Formula	Symmetry	Method	Remark	Result
Eu<sub>2</sub>Cu(SO<sub>4</sub>)<sub>2</sub>(TeO<sub>3</sub>)<sub>2</sub>	P-1	r²SCAN+U	-	Eu atomic magnetic moment μ(Eu) 5.99 μ_B; Cu atomic magnetic moment μ(Cu) 0.71 μ_B
Sc<sub>2</sub>GaTe	Cmcm	r2SCAN	-	G-modulus 43 GPa; E-modulus 107 GPa
Ti–Ta–B amorphous alloy (49 at.% Ti, 20 at.% Ta and 31 at.% B)	-	r2SCAN	a learned potential made the glass	c<sub>v</sub> (harmonic, 100 K) 0.166 J g⁻¹ K⁻¹; c<sub>v</sub> (harmonic, 150 K) 0.232 J g⁻¹ K⁻¹; c<sub>v</sub> (harmonic, 200 K) 0.276 J g⁻¹ K⁻¹; c<sub>v</sub> (harmonic, 250 K) 0.306 J g⁻¹ K⁻¹; c<sub>v</sub> (harmonic, 300 K) 0.327 J g⁻¹ K⁻¹; c<sub>v</sub> (harmonic, 400 K) 0.352 J g⁻¹ K⁻¹
chromium gallium carbide (Cr<sub>2</sub>GaC)	R-3m	r2SCAN	-	C<sub>11</sub> 259 GPa; C<sub>12</sub> 93.7 GPa; C<sub>13</sub> 73.1 GPa; C<sub>33</sub> 290 GPa; C<sub>44</sub> 82.9 GPa; C<sub>14</sub> 13.2 GPa
BaTm2CuO5	Pnma	r2SCAN	-	net magnetic moment excluding 4f moments 0.00 μB per formula unit
C10H22MgO2	C2/c	r²SCAN+rVV10	-	C<sub>11</sub> 20.5 GPa; C<sub>12</sub> 8.6 GPa; C<sub>13</sub> 8.9 GPa; C<sub>22</sub> 15.7 GPa; C<sub>23</sub> 11.3 GPa; C<sub>33</sub> 28.7 GPa
LiIn<sub>2</sub>GaI<sub>4</sub>	P2/m	r²SCAN+rVV10	-	5p-projected electron count per I site in the occupied bands 5.3; centre of gravity of the occupied I 5p states with respect to the top of the valence band -3.22 eV
I-43d Sc4C3(110) on F-43m InP(110)	-	r²SCAN+rVV10	-	d<sub>min</sub> (film–substrate) 2.17 angstrom; interfacial dipole shift -1.27 eV
Sc2W4Ga3C3	C2/c	r2SCAN	-	4p-projected electron count per Ga site in the occupied bands 2.4; DOS-weighted average of E − E<sub>F</sub> over occupied Ga 4p states -3.80 eV; 2p-projected electron count per C site in the occupied bands 3.2; DOS-weighted average of E − E<sub>F</sub> over occupied C 2p states -5.30 eV
iron orthoniobate (FeNbO<sub>4</sub>)	Pna2<sub>1</sub>	HSE06	-	size of the largest magnetic moment inside any iron atomic sphere 3.95 μ_B
MnNi<sub>15</sub>Zn<sub>4</sub>	P4/mmm	r2SCAN	-	maximum magnetic moment on an individual atom 3.46 μ_B; μ<sub>0M</sub> 0.56 T; magnitude of the spin polarisation P at the Fermi energy 50 %; FM stabilisation energy against the most favourable competing order 9 meV per magnetic atom
monoclinic yttrium oxyhydroxide (0 0 1) surface	-	r²SCAN+rVV10	-	surface semi-local DFT electron affinity (EA) 0.14 eV; depth of the valence band maximum below the vacuum level in semilocal DFT 4.87 eV
Ta<sub>3</sub>PdPt<sub>2</sub>	P4/mmm	rVV10	doubtful: it includes the strain energy of another functional's geometry	formation enthalpy -0.45 eV atom⁻¹
calcite-type indium orthoborate	-	r2SCAN	-	highest principal lattice thermal conductivity (LTC) at 300 K from an r2SCAN phonon BTE calculation 16.72 W/m·K
FeScIn<sub>2</sub>O<sub>6</sub>	R3	HSE06	-	theoretical direct band gap 4.02 eV
Co3(C2O4)(SeO3)2	C2/m	r²SCAN+U	-	vibrational free energy at 50 K 85 meV atom⁻¹; vibrational free energy at 100 K 83 meV atom⁻¹; vibrational free energy at 200 K 74 meV atom⁻¹; vibrational free energy at 298 K 58 meV atom⁻¹; vibrational free energy at 600 K -25 meV atom⁻¹; vibrational free energy at 1000 K -187 meV atom⁻¹